* zinc aluminate spinel, O vacancy, at the chemical potential limit most favorable to the defect: r²SCAN with HSE06 band edges (remark: further charges may be stable) defect formation energy ΔH$_D$,q (q = +2, E$_F$ = E$_V$) -3.53 eV, defect formation energy ΔH$_D$,q (q = +1, E$_F$ = E$_V$) -0.64 eV, defect formation energy ΔH$_D$,q (q = 0, E$_F$ = E$_V$) 2.53 eV
* magnesium tantalate in Pbcn, No. 60, Ti at the Ta position, at the chemical potential limit most favorable to the defect: r²SCAN with HSE06 band edges defect formation energy ΔH$_D$,q (q = +3, E$_F$ = E$_V$) 0.03 eV, defect formation energy ΔH$_D$,q (q = +2, E$_F$ = E$_V$) 0.18 eV, defect formation energy ΔH$_D$,q (q = 0, E$_F$ = E$_V$) 1.86 eV, defect formation energy ΔH$_D$,q (q = -1, E$_F$ = E$_V$) 3.04 eV, defect formation energy ΔH$_D$,q (q = -2, E$_F$ = E$_V$) 8.38 eV
* Mg4Sb2O9 in P-3c1, N on O's site, site 6f at 0.29 0 0.25, in the growth that favours it most: r²SCAN with HSE06 band edges defect formation energy ΔH$_D$,q (q = +1, E$_F$ = E$_V$) 2.86 eV, defect formation energy ΔH$_D$,q (q = 0, E$_F$ = E$_V$) 3.90 eV, defect formation energy ΔH$_D$,q (q = -1, E$_F$ = E$_V$) 6.50 eV
* SrTe$_3$O$_8$ in P4$_2$/m, No. 84, H interstitial, at the chemical potential limit most favorable to the defect: r²SCAN with HSE06 band edges (remark: further charges may be stable) defect formation energy ΔH$_D$,q (q = +1, E$_F$ = E$_V$) -1.30 eV, defect formation energy ΔH$_D$,q (q = -1, E$_F$ = E$_V$) 3.93 eV
* copper titanium telluride (Cu$_2$TiTe$_3$) in C2/m, No. 12, antisite Ti on the Cu sublattice, 4i site at (0.05, 0, 0.15), under the growth conditions most favorable for the defect: r²SCAN with HSE06 band edges (remark: further charges may be stable) defect formation energy ΔH$_D$,q (q = +1, E$_F$ = E$_V$) 0.74 eV, defect formation energy ΔH$_D$,q (q = 0, E$_F$ = E$_V$) 1.03 eV
* InSiP$_3$ in Pnma, No. 62, O at the P position, growth environment most conducive to this defect, lattice site 4c (0.13, 0.25, 0.1): r²SCAN with HSE06 band edges defect formation energy ΔH$_D$,q (q = +1, E$_F$ = E$_V$) 1.75 eV, defect formation energy ΔH$_D$,q (q = 0, E$_F$ = E$_V$) 2.24 eV
* NH$_4$ScAs$_2$O$_7$ in P2$_1$/c, No. 14, F at the O position, 4e site (0.15, 0.6, 0.02), in equilibrium with the decomposition products of the host: r²SCAN with HSE06 band edges (remark: The perfect crystal gains by a distortion that a defect or a carrier set off in another calculation, so it is probably unstable at 0 K, and these numbers are for the undistorted form) defect formation energy ΔH$_D$,q (q = +1, E$_F$ = E$_V$) -1.86 eV, defect formation energy ΔH$_D$,q (q = 0, E$_F$ = E$_V$) 1.57 eV, defect formation energy ΔH$_D$,q (q = -1, E$_F$ = E$_V$) 4.18 eV
* wurtzite GaN in P63mc, Cr on Ga's site, in the growth that favours it most: r²SCAN with HSE06 band edges defect formation energy ΔH$_D$,q (q = +3, E$_F$ = E$_V$) -0.97 eV, defect formation energy ΔH$_D$,q (q = +2, E$_F$ = E$_V$) -0.94 eV, defect formation energy ΔH$_D$,q (q = +1, E$_F$ = E$_V$) -0.65 eV, defect formation energy ΔH$_D$,q (q = 0, E$_F$ = E$_V$) 1.72 eV, defect formation energy ΔH$_D$,q (q = -1, E$_F$ = E$_V$) 5.00 eV